With r2SCAN with HSE06 band edges, we obtain for niobium replacing thorium in ekanite (Ca2ThSi8O20) a number of unpaired spins in charge state +1 of 0.00 and a number of unpaired spins in charge state 0 of 1. Calculations on Ba12RhPd6 in R-3 with r²SCAN yield a plasma energy of 1.81 eV, a Fermi-surface rms average of vF of 2.64 ×10⁵ m/s, an electrical resistivity times electron MFP of 42.0 ×10⁻¹⁶ Ω m², a smallest principal plasma frequency of 1.67 eV, a Drude plasma energy (maximum over directions) of 1.87 eV and a best-axis ρλ of 39.7 ×10⁻¹⁶ Ω m². Calculations on olivine-type Ca2GeS4 with r2SCAN+rVV10 yield a phonon free energy at 50 K of 40 meV atom⁻¹, a phonon free energy at 100 K of 37 meV atom⁻¹, a phonon free energy at 200 K of 21 meV atom⁻¹, a phonon free energy at 298 K of -4 meV atom⁻¹, a phonon free energy at 600 K of -123 meV atom⁻¹ and a phonon free energy at 1000 K of -339 meV atom⁻¹. With r²SCAN, we obtain for La3IrSi2 in Pnma (remark: metallic, and in good metals electrons carry most of the heat) a ratio of bulk modulus to shear modulus of 2.24, a vl of 3.74 km s⁻¹, a S-wave velocity VS of 1.98 km s⁻¹, a vm of 2.21 km s⁻¹, a Debye temperature of 222 K and a minimum lattice thermal conductivity of 0.49 W/(m·K). With r2SCAN+U shifted to the HSE06 gap, we obtain for NaMn(SO4)2 in P-1 a long-wavelength refractive index of 1.73, an electronic contribution to the dielectric constant of 2.99, a refractive index n (λ = 589 nm) of 1.79, a Δn(λ → ∞) of 0.162, a birefringence at 589 nm of 0.212 and an Abbe number of 13. Calculations on AgAs2 in P21/c (temperature: 300) with derived from AMSET without the carriers' screening of phonons (r2SCAN's bands fitted to HSE06's, with spin-orbit coupling), and from the phonons' Boltzmann equation (r2SCAN) yield a ZT_max (n-type, T = 600 K, κph scaled from 300 K) of 2.72. With r2SCAN shifted to the HSE06 gap, we obtain for CeYO2S in P3m1 an ordinary refractive index at 589 nm of 2.24 and an index of refraction for c-polarized light (589 nm) of 2.18. Calculations on In3Al2P2As3 in R3m (-1% biaxial strain in the (0001) plane) with r²SCAN (remark: without LO-TO splitting) yield a highest-frequency Γ mode without LO–TO splitting of 438 1/cm. With r²SCAN, we obtain for BaSr2Zn2 in C2/c a C11 of 19.4 GPa, a C12 of 12.7 GPa, a C13 of 5.8 GPa, a C22 of 31.4 GPa, a C23 of 13.9 GPa and a C33 of 33.5 GPa. Calculations on CoFeRhSe4 in P4122 with r²SCAN yield a Vzz(Co) of -2.81 ×10²¹ V/m², a quadrupole asymmetry parameter for cobalt of 0.07, an absolute value of the nuclear quadrupole coupling constant of cobalt of 28.5 MHz, a maximum cobalt nuclear quadrupole resonance (NQR) frequency of 6.11 MHz, a Vzz(Fe) of 12.9 ×10²¹ V/m² and a quadrupole asymmetry parameter for iron of 0.24. With r2SCAN with HSE06 band edges, we obtain for a lithium-site vacancy in Rb2Li14Pb3O14 in Immm (site 16o at 0.23 0.34 0.13, in the growth that favours it most) (remark: further charges may be stable) an E_form (EF at midgap) of 1.07 eV. With GGA-PBEsol, we obtain for Hf2Mn in I4/mmm a C13 of 88.45 GPa, a C33 of 212.2 GPa, a C44 of 13.82 GPa, a Poisson's ratio (Hill) of 0.390, a polycrystalline P-wave velocity of 3.683 km s⁻¹ and a transverse elastic wave velocity in the polycrystal of 1.562 km s⁻¹. With rVV10, we obtain for Ti3S2Se4 in P3m1 (on the lattice of Zr3S2Se4) a lowest zone-centre optic mode frequency (negative when imaginary) of -74.85 1/cm. Calculations on Cs2CaCd2S4 in C2/m (on the lattice of Cs2CaCd2Se4) with r²SCAN yield a static dielectric constant ε0 of 14.4. With GGA-PBEsol, we obtain for TaV2In2C2 in P-3m1 an E_form of -0.44 eV atom⁻¹. Calculations on Sc2Cr2Ge2C in I4/mmm with r²SCAN yield a density of states at the Fermi level of 0.57 per eV per atom. Calculations on LiTlInNbTe4 in I222 with r²SCAN yield an electron effective mass of 0.42 m₀. With r2SCAN+SOC, we obtain for In2VTe4 in P-3m1 a mL(V) with spins along the a direction of -0.042 Bohr magnetons. Calculations on conduction-band electrons in La11Y5O24 in C2 with HSE06+SOC yield a max. power factor/τ (T = 300 K) of 3.1 ×10¹⁰ W/(m K² s), a max. power factor/τ (T = 600 K) of 8.3 ×10¹⁰ W/(m K² s) and a max. power factor/τ (T = 900 K) of 14 ×10¹⁰ W/(m K² s). With HSE, we obtain for the tungsten-yttrium pair (W_{Hf}–Y_{Zr}) in ordered Hf0.5Zr0.5O2 in Pc (an ordered alloy) an Eb for W_{Hf}^{••} + Y_{Zr}′ ⇌ (W_{Hf}-Y_{Zr})^{•} (isolated defects minus complex) of 0.50 eV, an Eb for W_{Hf}^{•} + Y_{Zr}′ ⇌ (W_{Hf}-Y_{Zr})^{×} (isolated defects minus complex) of 0.37 eV, an Eb for W_{Hf}^{×} + Y_{Zr}′ ⇌ (W_{Hf}-Y_{Zr})′ (isolated defects minus complex) of 0.11 eV, an Eb for W_{Hf}′ + Y_{Zr}′ ⇌ (W_{Hf}-Y_{Zr})′′ (isolated defects minus complex) of -0.12 eV and an Eb for W_{Hf}′′ + Y_{Zr}′ ⇌ (W_{Hf}-Y_{Zr})′′′ (isolated defects minus complex) of -0.13 eV. Calculations on BiGaSe3 in Ama2 with r2SCAN+rVV10 shifted to the HSE06 gap yield a long-wavelength refractive index of 3.01, an electronic contribution to the dielectric constant of 9.04, a refractive index n (λ = 589 nm) of 3.51, a Δn(λ → ∞) of 0.040, a birefringence at 589 nm of 0.138 and an E_onset (direct absorption, α = 1/μm) of 2.26 eV. With r²SCAN, we obtain for Al5Si in Cmmm an ωp (E ∥ a) of 11 eV, an ωp (E ∥ b) of 11 eV and a c-axis plasma frequency of 11 eV. Calculations on CaTi4Te8 in R-3m with r2SCAN+rVV10 yield a C11 of 75.9 GPa, a C12 of 20.5 GPa, a C13 of 18.1 GPa, a C33 of 36.7 GPa, a C44 of 17.3 GPa and a C14 of -7.9 GPa. With r²SCAN, we obtain for AgScP2O7 in C2 a static dielectric constant ε0 of 10.3.